tetragonal BiCuOS (space group P4/nmm)
functional: r2SCAN
absolute value of the nuclear quadrupole coupling constant of copper: 2.14 MHz
Cu NQR frequency ν_NQR (highest line): 1.07 MHz
principal EFG component V_zz at the O site: 0.50 ×10²¹ V/m²
EFG asymmetry (O): 0.00
absolute value of the nuclear quadrupole coupling constant of oxygen: 0.312 MHz
O NQR frequency ν_NQR (highest line): 0.094 MHz

monoclinic Ba2S4Ti (space group P21/m)
functional: r²SCAN+rVV10
principal EFG component V_zz at the Ti site: 1.26 ×10²¹ V/m²
EFG asymmetry (Ti): 0.45
absolute value of the nuclear quadrupole coupling constant of titanium: 7.51 MHz
Ti NQR frequency ν_NQR (highest line): 1.58 MHz

monoclinic As3Be2PSn2 (space group C2), +1.5% biaxial strain in the (001) plane
functional: HSE06
cell length a: 12.63 Å
b-axis lattice constant: 5.633 Å
c-axis length: 5.508 Å
ρ_calc: 4.841 g cm⁻³
nearest-neighbor distance averaged over all atoms: 2.323 Å
shortest Be–neighbor distance in the first coordination shell: 2.215 Å

rhombohedral Ce3Na3S8Sn (space group R-3m)
functional: r²SCAN+rVV10
5d-projected electron count per Ce site in the occupied bands: 1.8
5s-projected electron count per Sn site in the occupied bands: 1.3
mean energy of the filled tin 5s states measured from the Fermi level: -8.15 eV
5p-projected electron count per Sn site in the occupied bands: 1.9